First-principles data

Within HISS, Au2HgGeTe4 (I-42m) is found to have a unit cell volume (16 atoms) of 496.4 Å³ and a volume per atom of 31.03 Å³. Ni7PtSn8 (P-3m1) was studied in HSE06, where its unit cell volume (16 atoms) equals 277.4 Å³. Within PBEsol, anti-CdI2-type Ti2O is found to have a unit cell volume of 35.72 Å³ and a number of formula units Z of 1. Within PBEsol, URuSn (P-62m) is found to have a unit cell volume (Z = 3) of 178.9 Å³. Within MACE-MPA-0 (machine-learned potential), AlBSb2 (P-4m2) is found to have a unit cell volume (4 atoms) of 95.06 Å³. ordered Zr0.5Ti0.5O2 (I-4m2) was studied in PBE, where its unit cell volume (12 atoms) equals 157.0 Å³. Pb2HgSe3 (Immm) was studied in r2SCAN, where its unit cell volume equals 331.1 Å³ and its number of atoms in the cell equals 12. Ti4Ir2Co (R-3m) was studied in PBEsol, where its unit cell volume (hexagonal axes, 21 atoms) equals 324.0 Å³.